HSE predicts that monoclinic Na₂GeSe₃ (P2₁/c) has a conventional cell volume (Z = 4) of 656.9 Å³ and a volume per atom of 27.37 Å³. AM05 gives cubic cobalt(II,III) oxide (Fd3̄m) a conventional cell volume of 508.5 Å³ and a number of atoms in the cell of 56.